First-principles data

PET-OMAD-S (machine-learned potential) predicts that Hf4Cu3 (I4/mmm) (remark: without LO-TO splitting) has a highest Γ-point phonon frequency of 178 cm-1. PBEsol gives the (10$\bar{1}$2) Ti$_3$Ta$_2$Ir$_3$O surface (P6$_3$/mcm, hexagonal) an E$_{vac}$ − E$_F$ of 4.5 eV. r2SCAN gives Mn/Sc site exchange in LiMnSc$_4$S$_8$ (Cm, monoclinic) (charge: 0) a defect formation energy E$_{form}$ of a closely spaced antisite pair of -0.67 eV. r2SCAN gives Mg$_2$Rh$_5$PtB$_2$ (P4/mbm, tetragonal) an unscreened free-electron (Drude) plasma energy of 4.24 eV, a lowest principal unscreened plasma frequency of 2.63 eV, a lowest plasmon excitation energy of 15.95 eV, a negative of the ratio of the real to the imaginary part of the permittivity at 633 nm of 0.16, a solar absorptance α$_s$ (opaque) of 39 % and a luminous transmittance of a 10 nm thick film of 21 %. r2SCAN+rVV10 predicts that Ca$_3$YSe$_4$ (Cmmm, orthorhombic) (remark: metallic, and in good metals electrons carry most of the heat) has a K/G of 1.49, a longitudinal sound velocity of 5.16 km s⁻¹, a S-wave velocity V$_S$ of 3.07 km s⁻¹, a mean sound speed of 3.40 km s⁻¹, a Θ$_D$ of 346 K and an amorphous limit of the lattice thermal conductivity of 0.74 W/m·K. r2SCAN+rVV10 with HSE06 band edges predicts that the PtF$_4$ (010) (Fdd2)/RbF (100) (Fm$\bar{3}$m) heterojunction has a hole barrier from PtF$_4$ into RbF of -1.34 eV and an electron barrier from RbF into PtF$_4$ of -5.78 eV. r2SCAN+rVV10 gives Mo$_3$O$_8$ (Cmmm, orthorhombic) a theoretical density of 4.74 g/cm^3, a cohesive energy of 5.81 eV atom⁻¹ and a DOS at E$_F$ of 0.239 per eV per atom. r2SCAN+rVV10 predicts that SrSb3 (C2/m) has an interband contribution to ε$_2$ at 3 eV of 19 and an interband contribution to ε$_2$ at 5 eV of 8.5. r2SCAN+U and HSE06 gives Ni$_2$Mo$_3$O$_8$ (P6$_3$mc, hexagonal) a total (electronic + ionic) dielectric constant of 11. r2SCAN+U predicts that ZnCr2O4 (Fd-3m) (at 600 K) has a phononic part of the thermal conductivity of 20 W/m·K, an isotopically pure lattice thermal conductivity of 20 W/m·K, a lattice contribution to the thermal conductivity with 100 nm grains of 10 W/m·K, a lattice thermal diffusivity α$_L$ of 5.4 mm²/s, an isochoric heat capacity per unit volume of 3.67 MJ/(m³ K) and a heat-capacity-weighted relative anharmonic linewidth (% of phonon frequency) of 1.3. r2SCAN predicts that baddeleyite-type titanium dioxide (P2$_1$/c, monoclinic) has a highest polar longitudinal optical phonon frequency of 850 cm-1. r2SCAN predicts that hafnium oxysulfate (C2/c, monoclinic) has a shortest S–O distance of 1.45 Å and a shortest Hf–O distance of 1.91 Å. r2SCAN+rVV10 gives GaBi2 (P6/mmm) a reflectance at 450 nm of 68 %, a reflectance at 550 nm of 66 %, a reflectance at 633 nm of 79 % and a reflectance at 650 nm of 81 %. r2SCAN predicts that LaCu$_2$AlS$_4$ (I222, orthorhombic) has a hull distance of 78 meV per atom, a cohesive energy of 4.65 eV atom⁻¹ and a theoretical density of 4.44 g/cm^3. r2SCAN+U predicts that orthorhombic neodymium chromite (at 300 K) has a median mean free path of heat carriers of 100 nm, a median speed of heat-carrying phonons of 3.4 km s⁻¹ and a median phonon scattering time for heat-carrying modes of 26 ps. r2SCAN gives Nb$_3$Ir$_2$Pd (P4/mmm, tetragonal) a shear elastic modulus of 99.0 GPa, a Young's modulus E of 262 GPa, a ν of 0.32, a theoretical density of 13.3 g/cm^3, a B of 244 GPa and a universal anisotropic index of 1.3. r2SCAN+U gives Mn2GeO4 (Pbam) a magnetic moment of 0.0 μ_B/atom. r2SCAN+rVV10 gives C$_6$H$_{13}$ClN$_2$ (Cmc2$_1$, orthorhombic) a hull distance of 156 meV per atom, a cohesive energy of 4.17 eV atom⁻¹ and a theoretical density of 1.41 g/cm^3. r2SCAN with HSE06 band edges gives a native O interstitial (O$_{\mathrm{i}}$) in Sr$_2$Ge$_3$O$_8$ (C2/m, monoclinic) an unpaired electron count at charge +2 of 0.00, an unpaired electron count at charge +1 of 1, an unpaired electron count at charge 0 of 0.00 and an unpaired electron count at charge -2 of 0.00. r2SCAN predicts that the (01$\bar{1}$1) MgZn$_2$N$_2$ surface (P$\bar{3}$m1, trigonal) (outermost layer N, subsurface MgZn$_2$, from the bulk band edges) has an E$_{vac}$ − E$_{VBM}$ of 3.2 eV. r2SCAN predicts that Y$_2$Ni$_3$CuAl$_4$ (P$\bar{4}$m2, tetragonal) has an average volume of yttrium atoms by Bader partitioning of 15.5 Å^3, an average volume of nickel atoms by Bader partitioning of 24.5 Å^3, an average volume of copper atoms by Bader partitioning of 20.4 Å^3 and an average volume of aluminum atoms by Bader partitioning of 9.9 Å^3. r2SCAN predicts that silver thiophosphate (P$\bar{4}$3n, cubic) has a highest S NQR frequency of 14.9 MHz. r2SCAN+U predicts that Ba$_2$SrNpO$_6$ (P2$_1$/c, monoclinic) has a Ba 5p PDOS per atom integrated over occupied states of 5.9, an occupied Ba 5p band center relative to the valence band maximum of -10.72 eV, a Np 6d PDOS per atom integrated over occupied states of 1.8, an occupied Np 6d band center relative to the valence band maximum of -2.67 eV, a Np 5f PDOS per atom integrated over occupied states of 3.6 and an occupied Np 5f band center relative to the valence band maximum of -1.08 eV. r2SCAN+rVV10 gives ZrCoBi (110) (F$\bar{4}$3m) on top of CdS (110) (F$\bar{4}$3m) a work of separation of 1.71 J/m², a shortest film–substrate distance of 2.24 Å and an interface dipole of -0.39 eV. r2SCAN and r2SCAN+rVV10 gives cubic cesium antimonide (Fm$\bar{3}$m, cubic) a high-frequency dielectric constant of 6.63, an ionic dielectric constant of 9.47, an index of refraction (n) of 2.57, a birefringence of 0.000, an electronic zero-frequency reflectivity R(0) of 0.194 and an electronic polarizability α$_e$ of 29.2 Å³ per formula unit. In experiments on Cs3Sb (phase not stated), the refractive index is 3.61 (at 1064 nm). r2SCAN predicts that Sc$_6$P$_2$S$_3$ (C2/m, monoclinic) has a σ$_{abs}$/V for a small spherical nanoparticle in water at λ = 400–700 nm of 28 μm²/μm³ and a σ$_{abs}$/V for a small spherical nanoparticle in water at λ = 700–1350 nm of 7.7 μm²/μm³. r2SCAN predicts that InZr$_2$Se$_4$ (P2/m, monoclinic) has a theoretical density of 5.09 g/cm^3, a signed distance to the hull of all other phases (positive above) of 27 meV per atom, a cohesive energy of 4.74 eV atom⁻¹ and a DOS at E$_F$ of 0.37 per eV per atom. r2SCAN+rVV10 predicts that Y$_2$FeS$_5$ (P2$_1$/c, monoclinic) has a cell volume per atom of 20 Å³ per atom. r2SCAN gives CrMnFeGe (F-43m) an optical dielectric constant (real part, 633 nm) of 20 and an imaginary part of the dielectric constant at a wavelength of 633 nm of 15. r2SCAN gives Bi2Cu2HfO4S2 (I4/mmm) a magnitude of e²qQ/h at the S site of 3.66 MHz and a highest S NQR frequency of 1.83 MHz. r2SCAN gives KBiP4O12 (P21/c) a shear elastic modulus of 29.5 GPa, a Young's modulus E of 75.4 GPa, a ν of 0.28, a theoretical density of 3.80 g/cm^3, a B of 53.9 GPa and a universal anisotropic index of 0.88. LDA predicts that Mo$_4$C$_3$ (R3m, rhombohedral) has a density of electronic states g(E) within roughly 0.2 eV on either side of the Fermi level of 0.539 states/eV per atom.